Simulation summary

Within r²SCAN, the Ti-W-Tc compound Ti₂W₄Tc (I4/mmm) is found to have a volume of the conventional unit cell (14 atoms) of 218.0 Å³ and a volume per atom of 15.57 Å³.
Within AM05, zinc tin nitride (ZnSnN₂) (R3m) is found to have a volume of the conventional unit cell (hexagonal axes, Z = 3) of 165.1 Å³.
the cesium platinum phosphide Cs₂PtP₂ (Cmcm) was studied in r²SCAN, where its volume of the conventional unit cell (Z = 4) equals 646.6 Å³ and its volume per atom equals 32.33 Å³.
thallium tetracyanoborate (TlBC₄N₄) (I4₁/a) was studied in r²SCAN, where its volume of the conventional unit cell (40 atoms) equals 710.8 Å³ and its volume per atom equals 17.77 Å³.